DFT results

cubic Pd3Sn(110)/cubic ZnAl2O4(110) stack
functional: r2SCAN+rVV10 with HSE06 band edges
remark: this method failed a lab check: a barrier's change between two metals on one substrate
electron barrier: 2.53 eV
hole barrier: 3.51 eV

Pm-3m NiAl(111) on C2/c Y2SiO5(10-1)
functional: r2SCAN+rVV10 with HSE06 band edges
remark: this method failed a lab check: a barrier's change between two metals on one substrate
electron barrier: 1.89 eV
hole barrier: 4.67 eV

cubic Nb3Pt(100)/orthorhombic ZnSiN2(010) stack
functional: r2SCAN+rVV10 with HSE06 band edges
remark: this method failed a lab check: a barrier's change between two metals on one substrate
electron barrier: 1.95 eV
hole barrier: 2.93 eV

cubic TaN(100)/cubic CaO(100) stack, lattice match 2
functional: r2SCAN+rVV10 with HSE06 band edges
remark: this method failed a lab check: a barrier's change between two metals on one substrate
electron barrier: 1.70 eV
hole barrier: 3.61 eV

Mo5Si3 contact on ZnO(10-10)
functional: r2SCAN with HSE06 band edges
remark: this method failed its lab check
electron barrier: -0.08 eV
hole barrier: 2.58 eV

Mg(10-10)–1L-SnSe interface
functional: r2SCAN+rVV10 with HSE06 band edges
remark: this method failed a lab check: a barrier's change between two contacts, against spectra
electron barrier: 0.386 eV
hole barrier: 1.159 eV

MnSi contact on GaN(000-1)
functional: r2SCAN with HSE06 band edges
remark: this method failed its lab check
electron barrier: 0.05 eV
hole barrier: 3.10 eV

IrO2 contact on InAlAs2(001)
functional: r2SCAN with HSE06 band edges
remark: this method failed a lab check: a barrier's change between two contacts on one III–V crystal; this method failed a lab check: a barrier's change between two nitrides or other such compounds on Si or Ge
electron barrier: 0.97 eV
hole barrier: 0.39 eV